First-principles data

orthorhombic Ta12LiO12 (space group Pmm2) by DFT-r2SCAN => total spin moment 0.00 μB/formula unit